Simulation summary

hcp Mn in No. 194, calculated at 10 GPa from an initial hcp cell by LDA -> DOS near EF (about ±0.2 eV) 1.206 states/eV per atom, enthalpy with the P63/mmc phase taken as zero -18.20 meV per atom
Mn-Au compound MnAu5 in No. 65 by MVS -> DOS near EF (about ±0.2 eV) 0.321 states/eV per atom, spin polarization near EF -17.92 %, highest spin moment of any atom 4.229 μB
Ba-La-Pt-Bi compound BaLaPt2Bi2 in No. 164, at the lattice parameters of BaLaNi2Bi2 by r2SCAN -> DOS near EF (about ±0.2 eV) 0.337 states/eV per atom
Ru in No. 166 by LDA (VWN) -> DOS near EF (about ±0.2 eV) 0.864 states/eV per atom, average Fermi velocity 5.433 10⁵ m/s
Ni2CuSn in Fm-3m by MS1 -> DOS near EF (about ±0.2 eV) 0.518 states/eV per atom, average Fermi velocity 6.502 10⁵ m/s
Mg-Zn-Al compound Mg2Zn3Al2, (010) slab, around 10 Å in thickness, indices relative to the ordered structure's axes, outermost Mg exchanged for Hg by r2SCAN -> DOS near EF (about ±0.2 eV) 0.361 states/eV per atom
V-Ir compound V5Ir in No. 65 by r2SCAN+SOC -> DOS near EF (about ±0.2 eV) 0.725 states/eV per atom
Mg-Rh-Zn compound MgRhZn in No. 139, (001)-oriented surface, 20.4-Å-thick slab by HSE06 (remark: doubtful) -> DOS near EF (about ±0.2 eV) 0.319 states/eV per atom
Ag-Al compound Ag4Al3 in No. 71 by r2SCAN+SOC -> DOS near EF (about ±0.2 eV) 0.241 states/eV per atom
BeZnPbSiAs4 in I-4 by PBEsol -> DOS near EF (about ±0.2 eV) 0.041 states/eV per atom
aluminum boride (AlB2) in No. 191, +3% strain along [11-20], no Poisson relaxation by PBEsol -> DOS near EF (about ±0.2 eV) 0.124 states/eV per atom, strain energy Es 13.05 meV per atom, stress along the uniaxial loading direction (positive for tension) 16.19 GPa
magnesium tin arsenide (MgSn2As2) in No. 166 by AM05 -> DOS near EF (about ±0.2 eV) 0.255 states/eV per atom, GH 29.83 GPa, isotropic Young's modulus in the Voigt–Reuss–Hill (VRH) scheme 75.18 GPa, single-crystal elastic constant C11 100.2 GPa, single-crystal elastic constant C12 35.24 GPa, single-crystal elastic constant C13 33.63 GPa
vanadium phosphide (VP4) in No. 15, (100)-plane biaxial strain: -0.8% by PBEsol -> DOS near EF (about ±0.2 eV) 0.439 states/eV per atom, strain energy Es 1.442 meV per atom, average in-plane stress (σxx + σyy)/2 (tensile > 0) -1.984 GPa
titanium selenide (TiSe2) in No. 186, (0001)-plane biaxial strain: -0.8% by rVV10 -> DOS near EF (about ±0.2 eV) 0.351 states/eV per atom, strain energy Es 1.272 meV per atom, average in-plane stress (σxx + σyy)/2 (tensile > 0) -0.973 GPa
Ru3Te4 in R-3m by rev-vdW-DF2 -> DOS near EF (about ±0.2 eV) 0.789 states/eV per atom
Ir7Sn in Fm-3m, +0.8% uniaxial strain along [110] by PBEsol -> DOS near EF (about ±0.2 eV) 0.808 states/eV per atom, strain energy Es 1.328 meV per atom, stress along the uniaxial loading direction (positive for tension) 3.650 GPa
Lu4SnSiS2 in I-4m2, on the lattice of Y4SnSiS2 by r2SCAN -> DOS near EF (about ±0.2 eV) 0.135 states/eV per atom
V2BC in No. 38 by r2SCAN -> DOS near EF (about ±0.2 eV) 0.485 states/eV per atom, average Fermi velocity 4.173 10⁵ m/s
HfZrIr2Co2Cd2 in No. 115 by PBEsol+SOC -> DOS near EF (about ±0.2 eV) 0.387 states/eV per atom
MgZrZn in P4/nmm, +1.5% shear strain between [100] and [001] by r2SCAN -> DOS near EF (about ±0.2 eV) 0.523 states/eV per atom, strain energy Es 0.878 meV per atom, stress in shear 0.939 GPa
Ti-W-Cu compound Ti2WCu in No. 123 by r2SCAN+rVV10 -> DOS near EF (about ±0.2 eV) 0.941 states/eV per atom, average Fermi velocity 3.435 10⁵ m/s
scandium nickel silicide (ScNiSi) in No. 189, at the lattice parameters of ScNiAl by rev-vdW-DF2 -> DOS near EF (about ±0.2 eV) 0.410 states/eV per atom
Ti-Ag-In compound TiAg2In4 in No. 123 by r2SCAN -> DOS near EF (about ±0.2 eV) 0.393 states/eV per atom
Cu2CdPbS2Se2 in No. 5, +2.4% [010]/[100] shear strain by r2SCAN -> DOS near EF (about ±0.2 eV) 0.221 states/eV per atom, strain energy Es 1.155 meV per atom, stress in shear 0.653 GPa